formula	space group	case	method	remark	result
Ga3AlTa2Sb2O16	P2	-	DFT-r2SCAN	-	average volume per atom 10 Å^3/atom
Rb2CaCeSe4	P2/m	-	DFT-HSE06	-	calculated lowest direct bandgap 1.98 eV; calculated electronic band gap Eg with SOC included 1.63 eV; calculated lowest direct bandgap including spin-orbit interaction 1.80 eV
MgLu2SiO6	R-3	-	r²SCAN+rVV10	-	calculated min. direct gap 6.022 eV
Y0.5Bi0.5ScO3/Ca0.5Pb0.5HfO3 on Y0.5Bi0.5ScO3(001)	-	-	a dielectric-dependent hybrid + spin-orbit coupling	-	valence band lineup (Y0.5Bi0.5ScO3 measured from Ca0.5Pb0.5HfO3) -0.131 eV; calculated band gap of Y0.5Bi0.5ScO3 4.198 eV; calculated band gap of Ca0.5Pb0.5HfO3 4.321 eV
PdIn6	P4/mmm	neutral point defect In_i, 28-atom supercell	DFT-HSE06	-	density of states N(E) averaged over approximately EF ± 0.4 eV 0.394 states/eV per atom
stannite Cu2MnGeSe4	-	-	PBEsol+DMFT	-	highest long-lived on-site d-electron moment in the paramagnetic (PM) phase 4.793 μB; largest instantaneous d-electron local moment 4.815 μB
Ca3SnTe4	P4/mmm	holes	r²SCAN + spin-orbit coupling	The undoped crystal's own electrons and holes change the coefficient by 10 μV/K or more up to 10¹⁸ per cm³ at 900 K, and the second set's often at heavier doping and lower temperature too. Those values hang on the gap, and on giving electrons and holes the same relaxation time. r2SCAN usually makes a gap too narrow. HSE06 gives these bands a gap of 0.86 eV	thermopower S with 1e+18 carriers/cm³ at 900 K 291 μV/K; thermopower S with 1e+19 carriers/cm³ at 900 K 293 μV/K; thermopower S with 1e+20 carriers/cm³ at 900 K 119 μV/K
Rh18Zn11B8	P4/mbm	-	DFT-r2SCAN	-	unscreened Drude plasma frequency ħω_p 3.48 eV; lowest bare plasma energy over all polarisations 1.99 eV; lowest-energy plasmon 16.29 eV; negative of the ratio of the real to the imaginary part of the permittivity at 633 nm 0.01; solar absorptance αs (opaque) 43 %; visible transmittance T_vis at a film thickness of 10 nm 28 %
HoAl3	R-3m	-	DFT-r2SCAN	metallic, and in good metals electrons carry most of the heat	B/G ratio 1.35; longitudinal wave speed cL 5.44 km s⁻¹; speed of sound (transverse waves) 3.32 km s⁻¹; average speed of sound 3.67 km s⁻¹; Debye temperature 409 K; minimum phonon thermal conductivity 0.94 W/(m·K)
FeSi-type cobalt monosilicide	-	point defect H_i	DFT-r2SCAN	-	binding energy of a single interstitial H atom -1.00 eV; partial atomic volume of a single added H atom 2.6 Å³; change in total magnetization of the cell upon insertion of one H atom 0.00 μB
Zr2TiC3	P-3m1	(10-10) surface, ending in C (out of ZrC) over Zr (out of ZrC) and TiC	DFT-r2SCAN	-	WF 4.8 eV
Sc4ZrTiO2	P-3m1	(2+2) SL	SevenNet-l3i5 (machine-learned potential)	doubtful: it relaxed to a cell whose proportions differ from the given one's by over 8%	GH 26.39 GPa; Young's modulus (Voigt–Reuss–Hill average) 72.50 GPa; polycrystalline Poisson's ratio ν (Hill average) 0.373; speed of sound (longitudinal, polycrystalline) 5.421 km s⁻¹; shear sound speed (polycrystalline) 2.436 km s⁻¹; Debye temperature ΘD from the average sound velocity 322.1 K
W3Se2Te4	P-6m2	same cell size and shape as V3Se2Te4	optB86b-vdW	doubtful: the gap is so narrow that the bands may be crossed or inverted	calculated energy band gap 0.1 eV
AsTe5	P-3m1	NSP calculation	r²SCAN+rVV10	-	average volume per atom 30 Å^3/atom
(11-20) Cd3HgZnS5 surface	R3m	film thickness 4.1 Å	DFT-r2SCAN	-	E_surf 0.3 J m-2
XeF2	I4/mmm	at 4 GPa	r²SCAN+D3(BJ)	-	calculated energy band gap 2.7 eV
Na2CN2	C2/m	-	DFT-r2SCAN	-	electron m* (∥ b) 0.59 m0; effective mass mn* for electrons 7° away from the a axis 0.63 m0; electron effective mass along a direction 7° from the reciprocal axis c* 0.94 m0
(10-10) MoVC2 surface	P-3m1	film thickness 9.9 Å	PET-OMat-S (machine-learned potential)	-	E_surf 2.0 J m-2
BaRa2Ga3Si3H3	R3	-	DFT-PBEsol	-	bulk modulus 51 GPa
TcGaSi	I4/mmm	-	DFT-r2SCAN	-	modulus of rigidity 86 GPa; modulus of elasticity 219 GPa
YAl	Cmcm	-	DFT-r2SCAN	-	average volume per atom 24 Å^3/atom
InGaSn2S5	Cmc21	-	r²SCAN+rVV10	-	density of states effective mass of holes 0.73 m0; 300 K effective density of valence-band states NV 1.6e+19 per cm³; splitting of the top two valence bands 0.75 eV
ZnInGaTe2Se2	C2	-	r²SCAN+rVV10 and r²SCAN	-	44 component of the elastic stiffness tensor in Voigt notation 30.9 GPa; 55 component of the elastic stiffness tensor in Voigt notation 14.6 GPa; 66 component of the elastic stiffness tensor in Voigt notation 28.1 GPa; 15 component of the elastic stiffness tensor in Voigt notation -0.2 GPa; 25 component of the elastic stiffness tensor in Voigt notation 0.1 GPa; 35 component of the elastic stiffness tensor in Voigt notation 0.9 GPa
Y3CuSiS7	P63	holes	r²SCAN + spin-orbit coupling	-	highest power factor normalised by the relaxation time at 300 K 6.2 ×10¹⁰ W/(m K² s); highest power factor normalised by the relaxation time at 600 K 8.7 ×10¹⁰ W/(m K² s); highest power factor normalised by the relaxation time at 900 K 9.4 ×10¹⁰ W/(m K² s)